Task: estimate the DFT-r2SCAN result for VMnSi (P-62m).
Answer: net magnetization 0.00 μB per atom

Q: What does DFT-HSE06 give for SrB2MnO6 (R-3) (moments aligned in the same direction)?
A: The net magnetization is 0.30 μB per atom.

Task: estimate the mBEEF result for Ti4WCu3 (P4/mmm) (-4.5% biaxial strain parallel to (100)).
Answer: net magnetization 0.35 μB per atom

Task: estimate the DFT (LDA) result for HfMnCu3Zn (R3m) (remark: not the ground state).
Answer: net magnetization 0.43 μB per atom

Q: What does DFT (LDA) give for Ir4CoAl5 (P4/mmm) (+2.4% biaxial strain parallel to (001))?
A: The net magnetization is 0.00 μB per atom.

Task: estimate the DFT (LDA) result for the (110) surface of MnCoPtGa (F-43m) (4.2 Å film).
Answer: net magnetization 1.20 μB per atom

Q: What does DFT-r2SCAN give for AlNiPt2 (P4/mmm)?
A: The net magnetization is 0.21 μB per atom.

Q: What does DFT-HSE06 give for PtNi3O6 (R3) (+2% biaxial strain parallel to (0001))?
A: The net magnetization is 0.00 μB per atom.

Task: estimate the DFT-r2SCAN result for Y6PtIn2 (P-62m).
Answer: net magnetization 0.33 μB per atom

Task: estimate the r2SCAN+rVV10 result for BiMoSbSe5 (P3).
Answer: net magnetization 0.00 μB per atom

Task: estimate the HISS result for WCoFe6 (Fmmm).
Answer: net magnetization 2.13 μB per atom

Task: estimate the r2SCAN+U result for YMn7O12 (Im-3).
Answer: net magnetization 1.40 μB per atom